Q: What does DFT-PBE give for ZrTaC2 (#123)?
A: The unit cell volume (Z = 1) is 48.04 Å³.

Task: estimate the DFT-PBEsol result for ScHf2NbC4 (#10).
Answer: unit cell volume 94.61 Å³, number of formula units Z 1 and volume per atom 11.83 Å³

Task: estimate the DFT-PBEsol result for BaAgPTe4 (#82) (remark: doubtful: it relaxed to a cell whose proportions differ from the given one's by over 8%).
Answer: unit-cell volume (Z = 2) 519.3 Å³

Task: estimate the DFT-r2SCAN result for Y4C2Te (#166).
Answer: unit cell volume (hexagonal axes) 485.9 Å³, number of atoms in the cell 21 and volume per atom 23.14 Å³

Q: What does DFT-PBE give for Li3In (#221)?
A: The volume of the conventional unit cell (Z = 1) is 76.03 Å³.

Task: estimate the DFT (LDA) result for body-centered cubic Mo.
Answer: volume of the conventional unit cell (2 atoms) 30.15 Å³

Q: What does r2SCAN+rVV10 give for InGeSe3 (#162)?
A: The cell volume (10 atoms) is 256.1 Å³.

Q: What does DFT-r2SCAN give for Ca4CrN4 (#62)?
A: The unit cell volume (36 atoms) is 593.3 Å³.

Task: estimate the DFT-r2SCAN result for CsKLi4LaAcAs4 (#8).
Answer: conventional cell volume (Z = 2) 649.0 Å³ and volume per atom 27.04 Å³

Q: What does rVV10 give for C4H5N3Te (#2)?
A: The unit cell volume is 297.8 Å³ and the number of atoms in the cell is 26.

Task: estimate the r2SCAN+rVV10 result for orthorhombic SiS2 (Ibam).
Answer: unit cell volume (12 atoms) 292.0 Å³

Task: estimate the DFT (LDA) result for B2 RuAl (#221).
Answer: unit cell volume 25.76 Å³ and number of formula units Z 1